Computed values

LiScO₂ (I4₁/amd, tetragonal) was studied in AFQMC on cohesion (against r2SCAN), where its correction by AFQMC to the cohesive energy equals -0.04 eV per atom.